Simulation summary

1. Sr3IrO6 (P21/c), neutral O vacancy (site 3 of 3), 40-atom cell, from the pure elements: r2SCAN+D3(BJ)-ATM (remark: not the ground state; doubtful: it includes the strain energy of another functional's geometry) ΔEf 3.2 eV